DFT results

ordered Sr₀.₈Ca₀.₂Te (I4/mmm) | r2SCAN+SOC | volume: 37 Å³/atom
Sc5IrPd4 (P4/mmm) | r²SCAN | net magnetic moment: 0.0 μB/atom
glassy Ga₀.₂₃Te₀.₀₇Se₀.₇ | r2SCAN+rVV10 (remark: a learned potential made the glass) | density: 4.638 g/cm³ | Young's modulus: 22.871 GPa | mean coordination: 2.690 | mean bond length: 2.437 Å | formation energy: -0.296 eV/atom
C12H32N2Se9 (C2) | optB88-vdW | formation energy: -0.1 eV/atom
CdSnSbP (Cc), O on Sb's site, in the growth that favours it most | r2SCAN+rVV10 with HSE06 band edges | formation energy with Fermi level at valence band top (charge +1): 1.95 eV | formation energy with Fermi level at valence band top (charge 0): 2.44 eV | formation energy with Fermi level at valence band top (charge -1): 2.69 eV
CoSbTe (Pmn2₁) | r²SCAN | shear modulus: 72 GPa | Young's modulus: 174 GPa
rhombohedral LaAlO₃ (01-12) on bcc Nb (100), which rearranged | r2SCAN+rVV10 (remark: this method missed its lab check) | electronic permittivity of the film along the normal: 4.43
Sr₆InCrB₆O₁₈ (R-3), at T = 600 K | r2SCAN+U | lattice thermal conductivity (a): 1.5 W/(m K) | lattice thermal conductivity (b): 1.5 W/(m K) | lattice thermal conductivity (c): 1.8 W/(m K)